DFT results

With PBEsol+SOC, we obtain for TbPdC2 in Amm2 (remark: another spin order may be lower) a total spin moment of 5.72 μB per formula unit.
Calculations on Ba1 N9 Ta3 W3 in P31m with r2SCAN (remark: the magnetic order is undecided) yield a net moment of 1.27 μB/formula unit.
Calculations on Ag4 Mn1 in I4/m with r2SCAN yield a total magnetic moment of 4.37 μB/formula unit.
Calculations on Ag8 Sc2 Ti1 Zr1 in I4/mmm with HSEsol (remark: another spin order may be lower) yield a net moment of 1.16 μB/formula unit.
Calculations on B1 Se3 Tl3 in P21/m with PBE yield a magnetic moment of 0.00 μB/formula unit.
Calculations on α-copper(II) niobate with HSE06 yield a total spin moment of 0.00 μB/formula unit.
With r2SCAN+D4, we obtain for Cl4 O3 S2 in P-3 a total magnetic moment per formula unit of 0.00 μB.
With r2SCAN, we obtain for Ir1 Pr1 Si1 in P4/nmm (remark: doubtful: it relaxed to a cell whose proportions differ from the given one's by over 8%; 4f moments left out) a total magnetic moment of 0.00 μB/formula unit.
With r2SCAN+rVV10, we obtain for Nb1 S1 Ta1 in P4/nmm a magnetic moment of 0.00 μB/formula unit.
With r2SCAN, we obtain for Co1 Fe5 Ni4 in P4/mmm (remark: another spin order may be lower) a magnetic moment of 18.61 μB/formula unit.
With r2SCAN, we obtain for Ni1 Pt3 Si2 in P-4m2 a total magnetic moment of 0.00 μB per formula unit.
Calculations on Rb2Tl2PdSn2Te9 in Fmmm with r2SCAN+rVV10 yield a total spin moment per formula unit of 0.00 μB.